DFT results

Crystal & Space group & Method & Remark & Result \\
\hline
hexagonal Y2O2S & P-3m1 & HSE06 & - & total magnetic moment per formula unit 0.00 μB \\
VMg3O6 & R-3 & r²SCAN & - & total magnetic moment 1.0 μB per formula unit \\
Co7SrSi3 & P4/nmm & r²SCAN & the magnetic order is undecided & total magnetization per formula unit 0.00 μB \\
GdRh3Si2 & P6/mmm & r²SCAN & - & total magnetic moment 7.06 μB per formula unit \\